Compound	Space group	Theory	Result
SrBiSbSnO6	R3, No. 146	r2SCAN meta-GGA	volume of the conventional unit cell (hexagonal axes) 501.9 Å³; number of formula units Z 3
MgLaAg2	R-3m, No. 166	r2SCAN meta-GGA	volume of the conventional unit cell (hexagonal axes, Z = 3) 288.6 Å³; volume per atom 24.05 Å³
In	R-3m, No. 166	MACE-MPA-0 (machine-learned potential)	volume of the conventional unit cell (hexagonal axes, 36 atoms) 1268 Å³
Y4PdGa3	Pmm2, No. 25	r2SCAN meta-GGA	volume of the conventional unit cell 188.3 Å³; number of formula units Z 1
inverse spinel CuFe2O4	Imma	DFT (PBE)	volume of the conventional unit cell 298.8 Å³; number of atoms in the cell 28
Si2TeS3	C2, No. 5	DFT-LDA	volume of the conventional unit cell 284.2 Å³; number of formula units Z 2
RuVTe3	P21/m	r²SCAN+rVV10	volume of the conventional unit cell (Z = 2) 253.7 Å³
CdSn2I6	C2/m, No. 12	DFT-LDA	volume of the conventional unit cell 667.1 Å³; number of atoms in the cell 18
LiFeO2	P41212, No. 92	r²SCAN+U	volume of the conventional unit cell (Z = 4) 184.3 Å³
In7Te	Fm-3m	vdW-DF-cx	volume of the conventional unit cell (32 atoms) 868.8 Å³
TaSiGe2	P-4m2, No. 115	r2SCAN meta-GGA	volume of the conventional unit cell 370.9 Å³; number of atoms in the cell 16
NaAsF4	R-3m, No. 166	DFT (PBE)	volume of the conventional unit cell (hexagonal axes) 236.9 Å³; number of formula units Z 3